r²SCAN run on AgInxAl1−xO2 (x = 0.733) in R-3m, no. 166, substitutionally disordered alloy finished: mean nearest neighbour distances (In–O) = 2.17 Å, mean nearest neighbour distances (Al–O) = 1.96 Å
r²SCAN run on ZrGe1−xSix (x = 0.75) in Pnma, no. 62, substitutionally disordered alloy finished: mean nearest neighbour distances (Zr–Ge) = 2.82 Å, mean nearest neighbour distances (Zr–Si) = 2.80 Å, mean nearest neighbour distances (Ge–Ge) = 2.59 Å, mean nearest neighbour distances (Ge–Si) = 2.54 Å, mean nearest neighbour distances (Si–Si) = 2.48 Å
r²SCAN+U run on Co0.5Zn0.5TiO3 in R-3, random alloy finished: mean nearest neighbour distances (Co–O) = 2.12 Å, mean nearest neighbour distances (Zn–O) = 2.13 Å
r²SCAN run on SrxBa1−xO2 (x = 0.629) in I4/mmm, no. 139, substitutionally disordered alloy finished: mean nearest neighbour distances (Sr–O) = 2.68 Å, mean nearest neighbour distances (Ba–O) = 2.76 Å
r²SCAN run on Y0.25Bi0.75F3 in Pnma, random alloy finished: mean nearest neighbour distances (Y–F) = 2.34 Å, mean nearest neighbour distances (Bi–F) = 2.41 Å
r²SCAN+rVV10 run on CdSn(As1−xPx)2 (x = 0.75) in I-42d, no. 122, substitutionally disordered alloy finished: mean nearest neighbour distances (Cd–As) = 2.64 Å, mean nearest neighbour distances (Cd–P) = 2.57 Å, mean nearest neighbour distances (Sn–As) = 2.60 Å, mean nearest neighbour distances (Sn–P) = 2.52 Å
r²SCAN+rVV10 run on InxMo1−xP (x = 0.938) in F-43m, no. 216, substitutionally disordered alloy finished: mean nearest neighbour distances (In–P) = 2.55 Å, mean nearest neighbour distances (Mo–P) = 2.39 Å
r²SCAN+rVV10 run on InxGa1−xSe (x = 0.104) in R3m, no. 160, substitutionally disordered alloy finished: mean nearest neighbour distances (In–Ga) = 2.59 Å, mean nearest neighbour distances (In–Se) = 2.63 Å, mean nearest neighbour distances (Ga–Ga) = 2.44 Å, mean nearest neighbour distances (Ga–Se) = 2.46 Å